Calculated properties

Ba2Ir4Sn3Sb (P-4m2)
functional: r²SCAN
electric field gradient (EFG) V$_{zz}$ at barium nuclei: 2.46 ×10²¹ V/m²
EFG asymmetry parameter η at the Ba site: 0.29
magnitude of e²qQ/h at the Ba site: 14.0 MHz
position of the highest-frequency peak in the barium NQR spectrum: 7.12 MHz
electric field gradient (EFG) V$_{zz}$ at antimony nuclei: -13.1 ×10²¹ V/m²
EFG asymmetry parameter η at the Sb site: 0.00

Y$_2$RhAuC (P4/mmm, no. 123)
functional: r²SCAN
electric field gradient (EFG) V$_{zz}$ at yttrium nuclei: -14.1 ×10²¹ V/m²
EFG asymmetry parameter η at the Y site: 0.35
electric field gradient (EFG) V$_{zz}$ at rhodium nuclei: -22.0 ×10²¹ V/m²
EFG asymmetry parameter η at the Rh site: 0.00
electric field gradient (EFG) V$_{zz}$ at carbon nuclei: -2.92 ×10²¹ V/m²
EFG asymmetry parameter η at the C site: 0.00

Sr$_9$Cu$_2$Zn$_4$O$_{14}$ (C2/m, no. 12)
functional: r²SCAN
electric field gradient (EFG) V$_{zz}$ at copper nuclei: -10.6 ×10²¹ V/m²
EFG asymmetry parameter η at the Cu site: 0.07
magnitude of e²qQ/h at the Cu site: 56.6 MHz
position of the highest-frequency peak in the copper NQR spectrum: 28.3 MHz

Li$_6$Mn$_5$SbO$_{12}$ (C2, no. 5)
functional: r2SCAN+U
electric field gradient (EFG) V$_{zz}$ at antimony nuclei: 9.61 ×10²¹ V/m²
EFG asymmetry parameter η at the Sb site: 0.18
magnitude of e²qQ/h at the Sb site: 126 MHz
position of the highest-frequency peak in the antimony NQR spectrum: 37.6 MHz